First-principles data

Si₀.₇₅Ge₀.₂₅/Si interface grown on Si₀.₈₇₅Ge₀.₁₂₅(001)
functional: HSE06 with spin–orbit coupling
electron barrier from the first layer into the second: -0.156 eV
hole barrier from the first layer into the second: 0.207 eV
calculated first layer's gap: 0.996 eV
calculated second layer's gap: 1.047 eV
experiment: the interface of Si with Si0.75Ge0.25: conduction band offset 20 meV (Si0.75Ge0.25's edge is the higher, film, SiGe compressively strained on unstrained Si, type II, heavily doped, uncertainty at least 60 meV, X-ray photoelectron spectroscopy), valence band offset 180 meV (Si0.75Ge0.25's edge is the higher, film, strained, on unstrained Si (y = 0), error 60 meV, in situ x-ray photoemission)

YScO₃/BiGa₀.₅In₀.₅O₃ interface grown on KTaO₃(001)
functional: a dielectric-dependent hybrid with spin–orbit coupling
remark: this method failed a lab check: barrier for electrons
electron barrier from the first layer into the second: -2.253 eV

InP/In₀.₂₅Al₀.₇₅As interface grown on InP(110)
functional: HSE06 with spin–orbit coupling
electron barrier from the first layer into the second: 0.471 eV
hole barrier from the first layer into the second: -0.143 eV
calculated first layer's gap: 1.38 eV
calculated second layer's gap: 1.71 eV

KTaO₃/KTa₀.₅Nb₀.₅O₃ interface grown on KTa₀.₅Nb₀.₅O₃(001)
functional: a dielectric-dependent hybrid with spin–orbit coupling
remark: this method failed a lab check: barrier for electrons
electron barrier from the first layer into the second: -0.371 eV

In₀.₅₆₂₅Ga₀.₄₃₇₅As/Al₀.₉₃₇₅Ga₀.₀₆₂₅As₀.₅₆₂₅Sb₀.₄₃₇₅ interface grown on InP(001)
functional: HSE06 with spin–orbit coupling
electron barrier from the first layer into the second: 0.874 eV
hole barrier from the first layer into the second: 0.073 eV
calculated first layer's gap: 0.601 eV
calculated second layer's gap: 1.548 eV

AlAs₀.₁₂₅Sb₀.₈₇₅/Al₀.₁₂₅Ga₀.₈₇₅Sb interface grown on GaSb(001)
functional: HSE06 with spin–orbit coupling
electron barrier from the first layer into the second: -0.338 eV
hole barrier from the first layer into the second: -0.454 eV
calculated first layer's gap: 1.508 eV
calculated second layer's gap: 0.716 eV